formula, space group, theory, remark, excess enthalpy over a mechanical mixture of P4mm PtRuNi₂Si₂ and P4mm IrRuNi₂Si₂ [meV atom⁻¹]
Ni₄Ru₂PtIrSi₄, I4mm, PET-OMat-S (machine-learned potential), doubtful: the cell and its end members may not have kept one structure, -0.788